Simulation summary

* Ba5 In1 Pt2 [I4/mcm, #140]: r2SCAN net spin moment 0.03 Bohr magnetons per atom
* Ca1 K4 Np3 O12 [Im-3m, #229]: r²SCAN+U net spin moment 0.00 Bohr magnetons per atom